crystal	symmetry	theory	remark	result
Li2CrO3	C2/c, No. 15	r2SCAN+U	-	unit-cell volume (Z = 4) 237.1 Å³
MoRu	P-6m2, No. 187	r2SCAN	-	volume of the unit cell (2 atoms) 29.05 Å³
Ta	Im-3m	EAM (force field)	-	conventional cell volume 36.07 Å³; number of atoms in the cell 2
Ba2In3Si	Amm2, No. 38	vdW-DF2	-	unit cell volume (12 atoms) 445.0 Å³; volume per atom 37.08 Å³
Mg2Ti2Se5	P-3, No. 147	r2SCAN+rVV10	-	cell volume V 558.4 Å³; number of formula units Z 3; volume per atom 20.68 Å³
Li2ZnF4	C2/m	rev-vdW-DF2	-	cell volume 163.7 Å³; number of atoms in the cell 14
Mn4Ir3PtSn4	P-43m, No. 215	PET-OMat-S (machine-learned potential)	not the ground state	unit cell volume (Z = 1) 234.1 Å³
Sn5SSe2Te2	R3m	MACE-MPA-0 (machine-learned potential)	-	cell volume V (hexagonal axes, 30 atoms) 871.9 Å³; volume per atom 29.06 Å³